Computed values

Formula	Symmetry	Case	Method	Lowest optical phonon at the zone centre (negative if imaginary) [cm⁻¹]
elemental manganese	R-3m, #166	at 5 GPa	CHGNet 0.3.0 (machine-learned potential)	61.14